{"formula": "Zn₆SSeTe₄", "sg": "Cm, monoclinic", "xc": "DFT-r2SCAN", "shear modulus (Hill average) [GPa]": 16.58, "Young's modulus (Hill average) [GPa]": 42.44, "Poisson's ratio (Hill average)": 0.279, "longitudinal speed of sound in a polycrystal [km/s]": 3.229, "transverse speed of sound in a polycrystal [km/s]": 1.786}
{"formula": "GaAl3As3Sb", "sg": "P3m1", "xc": "MACE-MPA-0 (machine-learned potential)", "shear modulus (Hill average) [GPa]": 30.19, "Young's modulus (Hill average) [GPa]": 78.90, "elastic constant C11 [GPa]": 108.1, "elastic constant C12 [GPa]": 50.16, "elastic constant C13 [GPa]": 40.91, "elastic constant C33 [GPa]": 133.1}
{"formula": "YCa₂Se₃", "sg": "P3̄m1, trigonal", "case": "constrained to the Ca₂YS₃ lattice", "xc": "MACE-MPA-0 (machine-learned potential)", "shear modulus (Hill average) [GPa]": 47.59, "Young's modulus (Hill average) [GPa]": 121.9, "elastic constant C11 [GPa]": 154.4, "elastic constant C12 [GPa]": 51.58, "elastic constant C13 [GPa]": 73.31, "elastic constant C33 [GPa]": 128.6}
{"formula": "PtCsF₆", "sg": "R3̄m, rhombohedral", "xc": "PET-MAD-S 1.6 (machine-learned potential)", "shear modulus (Hill average) [GPa]": 5.93, "Young's modulus (Hill average) [GPa]": 16.02, "elastic constant C11 [GPa]": 35.08, "elastic constant C12 [GPa]": 12.77, "elastic constant C13 [GPa]": 6.19, "elastic constant C33 [GPa]": 41.09}
{"formula": "Zr₄Mg₂CN", "sg": "P3̄m1, trigonal", "xc": "PET-OMAD-S (machine-learned potential)", "shear modulus (Hill average) [GPa]": 47.89, "Young's modulus (Hill average) [GPa]": 120.6, "elastic constant C11 [GPa]": 179.4, "elastic constant C12 [GPa]": 59.35, "elastic constant C13 [GPa]": 38.57, "elastic constant C33 [GPa]": 131.3}
{"formula": "Co₃PdPt", "sg": "Imm2, orthorhombic", "xc": "MACE-MPA-0 (machine-learned potential)", "shear modulus (Hill average) [GPa]": 80.68, "Young's modulus (Hill average) [GPa]": 213.3, "Poisson's ratio (Hill average)": 0.322, "longitudinal speed of sound in a polycrystal [km/s]": 5.023, "transverse speed of sound in a polycrystal [km/s]": 2.575, "elastic Debye temperature [K]": 364.7}
{"formula": "PdNiSrGe", "sg": "P6̄m2, hexagonal", "xc": "SevenNet-0 (machine-learned potential)", "shear modulus (Hill average) [GPa]": 23.22, "Young's modulus (Hill average) [GPa]": 62.09, "elastic constant C11 [GPa]": 128.7, "elastic constant C12 [GPa]": 58.44, "elastic constant C13 [GPa]": 37.23, "elastic constant C33 [GPa]": 76.96}
{"formula": "SnSiO₄", "sg": "Cmmm, orthorhombic", "xc": "MACE-MPA-0 (machine-learned potential)", "shear modulus (Hill average) [GPa]": 129.7, "Young's modulus (Hill average) [GPa]": 326.8, "Poisson's ratio (Hill average)": 0.260, "longitudinal speed of sound in a polycrystal [km/s]": 8.365, "transverse speed of sound in a polycrystal [km/s]": 4.765, "elastic Debye temperature [K]": 726.8}
{"formula": "SnCuAuTe₃", "sg": "P2₁/m, monoclinic", "xc": "PET-OMAD-S (machine-learned potential)", "shear modulus (Hill average) [GPa]": 17.01, "Young's modulus (Hill average) [GPa]": 45.58, "Poisson's ratio (Hill average)": 0.340, "longitudinal speed of sound in a polycrystal [km/s]": 2.891, "transverse speed of sound in a polycrystal [km/s]": 1.424, "elastic Debye temperature [K]": 162.5}
{"formula": "BiInSe₂", "sg": "R3̄m, rhombohedral", "xc": "N12", "shear modulus (Hill average) [GPa]": 20.77, "Young's modulus (Hill average) [GPa]": 52.31, "elastic constant C11 [GPa]": 71.96, "elastic constant C12 [GPa]": 20.78, "elastic constant C13 [GPa]": 26.02, "elastic constant C33 [GPa]": 43.65}
{"formula": "TiS₂ (titanium(IV) sulfide)", "sg": "C2/m, monoclinic", "xc": "GFN1-xTB (tight binding)", "shear modulus (Hill average) [GPa]": 27.73, "Young's modulus (Hill average) [GPa]": 72.98, "Poisson's ratio (Hill average)": 0.316, "longitudinal speed of sound in a polycrystal [km/s]": 5.910, "transverse speed of sound in a polycrystal [km/s]": 3.067}
{"formula": "Tl₅FeY", "sg": "I4/mmm, tetragonal", "xc": "MACE-MPA-0 (machine-learned potential)", "shear modulus (Hill average) [GPa]": 16.99, "Young's modulus (Hill average) [GPa]": 44.82, "highest zone-centre vibration of the computed cell [cm⁻¹]": 139.7, "Poisson's ratio (Hill average)": 0.319, "longitudinal speed of sound in a polycrystal [km/s]": 2.420, "transverse speed of sound in a polycrystal [km/s]": 1.248}
{"formula": "AlGaAs₂", "sg": "C2/m, monoclinic", "xc": "DFT-PBEsol", "shear modulus (Hill average) [GPa]": 37.88, "Young's modulus (Hill average) [GPa]": 95.15, "Poisson's ratio (Hill average)": 0.256, "Vickers hardness (empirical estimate) [GPa]": 5.720, "longitudinal speed of sound in a polycrystal [km/s]": 5.132}
{"formula": "Au₂Cs₄SbP", "sg": "Amm2, orthorhombic", "xc": "PET-OMat-S (machine-learned potential)", "shear modulus (Hill average) [GPa]": 3.71, "Young's modulus (Hill average) [GPa]": 10.17, "Poisson's ratio (Hill average)": 0.371, "longitudinal speed of sound in a polycrystal [km/s]": 1.813, "transverse speed of sound in a polycrystal [km/s]": 0.821, "elastic Debye temperature [K]": 80.13}
{"formula": "Li2Al2Te3Se", "sg": "C2", "xc": "PET-OMAD-S (machine-learned potential)", "shear modulus (Hill average) [GPa]": 13.22, "Young's modulus (Hill average) [GPa]": 34.70, "highest zone-centre vibration of the computed cell [cm⁻¹]": 354.3, "energy of mixing from LiAlSe2 and LiAlTe2 in the I-42d structure [meV/atom]": 6.046, "Poisson's ratio (Hill average)": 0.313, "longitudinal speed of sound in a polycrystal [km/s]": 3.494}
{"formula": "LuLiSe₂", "sg": "R3̄m, rhombohedral", "xc": "DFT-r2SCAN", "shear modulus (Hill average) [GPa]": 29.96, "Young's modulus (Hill average) [GPa]": 73.95, "elastic constant C11 [GPa]": 108.5, "elastic constant C12 [GPa]": 26.96, "elastic constant C13 [GPa]": 20.02, "elastic constant C33 [GPa]": 74.51}
{"formula": "MgBaSi", "sg": "Pnma, orthorhombic", "xc": "DFT-r2SCAN", "shear modulus (Hill average) [GPa]": 22.86, "Young's modulus (Hill average) [GPa]": 56.35, "Poisson's ratio (Hill average)": 0.233, "longitudinal speed of sound in a polycrystal [km/s]": 4.166, "transverse speed of sound in a polycrystal [km/s]": 2.459}
{"formula": "SrBaSeTe", "sg": "R3m, rhombohedral", "xc": "PET-MAD-S 1.6 (machine-learned potential)", "shear modulus (Hill average) [GPa]": 22.51, "Young's modulus (Hill average) [GPa]": 56.18, "elastic constant C11 [GPa]": 65.20, "elastic constant C12 [GPa]": 20.06, "elastic constant C13 [GPa]": 26.08, "elastic constant C33 [GPa]": 59.40}
{"formula": "SrBa₂O₃", "sg": "Immm, orthorhombic", "xc": "SevenNet-0 (machine-learned potential)", "shear modulus (Hill average) [GPa]": 33.50, "Young's modulus (Hill average) [GPa]": 86.29, "Poisson's ratio (Hill average)": 0.288, "longitudinal speed of sound in a polycrystal [km/s]": 4.515, "transverse speed of sound in a polycrystal [km/s]": 2.465, "elastic Debye temperature [K]": 298.6}
{"formula": "CrCdSi₄O₁₀", "sg": "P4/ncc, tetragonal", "xc": "HISS", "shear modulus (Hill average) [GPa]": 39.78, "Young's modulus (Hill average) [GPa]": 107.4, "elastic constant C11 [GPa]": 231.7, "elastic constant C12 [GPa]": 106.3, "elastic constant C13 [GPa]": 74.06, "elastic constant C33 [GPa]": 145.7}
{"formula": "AgPN₂", "sg": "I4̄2d, tetragonal", "xc": "PET-OMat-S (machine-learned potential)", "shear modulus (Hill average) [GPa]": 82.34, "Young's modulus (Hill average) [GPa]": 213.3, "elastic constant C11 [GPa]": 283.5, "elastic constant C12 [GPa]": 95.96, "elastic constant C13 [GPa]": 140.3, "elastic constant C33 [GPa]": 243.4}
{"formula": "Ta3MoSnP3", "sg": "Amm2", "xc": "PET-OMAD-S (machine-learned potential)", "shear modulus (Hill average) [GPa]": 82.37, "Young's modulus (Hill average) [GPa]": 214.0, "Poisson's ratio (Hill average)": 0.299, "longitudinal speed of sound in a polycrystal [km/s]": 5.177, "transverse speed of sound in a polycrystal [km/s]": 2.772, "elastic Debye temperature [K]": 362.3}
{"formula": "RbCsS", "sg": "R3̄m, rhombohedral", "xc": "DFT-PBEsol", "shear modulus (Hill average) [GPa]": 7.16, "Young's modulus (Hill average) [GPa]": 18.76, "elastic constant C11 [GPa]": 25.21, "elastic constant C12 [GPa]": 11.42, "elastic constant C13 [GPa]": 12.63}
{"formula": "rock-salt potassium bromide", "xc": "DFT-r2SCAN", "shear modulus (Hill average) [GPa]": 8.67, "Young's modulus (Hill average) [GPa]": 22.04, "elastic constant C11 [GPa]": 39.08, "elastic constant C12 [GPa]": 4.53, "elastic constant C44 [GPa]": 5.25, "Poisson's ratio (Hill average)": 0.271, "expt.": "shear modulus 7.86 GPa (NaCl structure, polycrystal, 298 K, Voigt-Reuss-Hill average of single-crystal constants, from single-crystal elastic constants), Young's modulus 27 GPa, C11 34.8 GPa (295 K), C12 5.8 GPa (NaCl type, single crystal, 298 K, adiabatic), C44 5.1 GPa (NaCl structure, 298 K, adiabatic), Poisson's ratio 0.3 (rocksalt)"}